Formula; Space group; Functional; Elastic stiffness C11 [GPa]; Elastic stiffness C12 [GPa]; Elastic stiffness C13 [GPa]; Elastic stiffness C22 [GPa]; Elastic stiffness C23 [GPa]; Elastic stiffness C33 [GPa]
Ta3NiB3; Cmcm; r2SCAN; 517; 177; 179; 581; 126; 576